1. rock-salt HfC (Fm-3m): PET-MAD-S 1.6 (machine-learned potential) unit-cell volume 100.0 Å³, number of formula units Z 4
2. ZnGeN2 (P3m1): LAK unit-cell volume 48.30 Å³, number of atoms in the cell 4
3. Gd4GaSbS9 (Aea2): vdW-DF2 unit-cell volume (Z = 8) 2960 Å³
4. Zr6Ru2PtSi6 (Immm): GGA-PBEsol unit-cell volume 495.0 Å³, number of formula units Z 2
5. EuNd2S4 (I-42d): PBE+U unit-cell volume (Z = 4) 650.7 Å³
6. Zr5Al (Cmmm): HSE06 hybrid DFT unit-cell volume 261.6 Å³, number of formula units Z 2
7. TiMoN2 (P-6): PET-OMat-S (machine-learned potential) unit-cell volume 127.3 Å³, number of atoms in the cell 12, volume per atom 10.60 Å³
8. Hg4ZnS4Se (R3m): HISS unit-cell volume (hexagonal axes) 745.3 Å³, number of atoms in the cell 30, volume per atom 24.84 Å³
9. Pd2Pt5Bi (I4/mmm): r2SCAN+rVV10 unit-cell volume (16 atoms) 256.2 Å³
10. CaCuP (P63/mmc): r2SCAN+rVV10 unit-cell volume (6 atoms) 108.5 Å³
11. CaFeOSe (Pnma): r2SCAN meta-GGA unit-cell volume (Z = 4) 300.5 Å³
12. Pb5Zr3Ti2O15 (Cm): PET-OMAD-S (machine-learned potential) unit-cell volume 679.6 Å³, number of atoms in the cell 50
13. NaBeP (P63/mmc): DFT-LDA unit-cell volume (Z = 2) 97.69 Å³
14. hexagonal delafossite CuScO2: r2SCAN meta-GGA unit-cell volume 102.2 Å³, number of atoms in the cell 8, volume per atom 12.78 Å³
15. Cs3RbNi2O4 (Amm2): BEEF-vdW unit-cell volume (20 atoms) 550.0 Å³, volume per atom 27.50 Å³
16. Ni2ZnGa (P4/mmm): r2SCAN meta-GGA unit-cell volume (4 atoms) 47.00 Å³
17. MnGaAl2Sb3Se (R3m): HSE06 hybrid DFT unit-cell volume (hexagonal axes, 24 atoms) 685.9 Å³, volume per atom 28.58 Å³
18. Nb2Co3NiSi4 (P-4m2): GGA-PBEsol unit-cell volume 125.3 Å³, number of atoms in the cell 10
19. CsSmGeSe4 (P212121): SCAN unit-cell volume 892.1 Å³, number of formula units Z 4, volume per atom 31.86 Å³
20. AuSnSb2 (Cmmm): GGA-PBEsol unit-cell volume 201.7 Å³, number of formula units Z 2
21. Li2BaSnS4 (I-42m): r2SCAN+rVV10 unit-cell volume 377.0 Å³, number of formula units Z 2
22. NbVO5 (P4/nmm): HSE06 hybrid DFT unit-cell volume 187.5 Å³, number of atoms in the cell 14, volume per atom 13.40 Å³
23. beta-PdZn (P4/mmm): r2SCAN meta-GGA unit-cell volume (2 atoms) 27.84 Å³, volume per atom 13.92 Å³
24. Cu2GeO2 (C2/c): GGA-PBEsol unit-cell volume (20 atoms) 246.0 Å³, volume per atom 12.30 Å³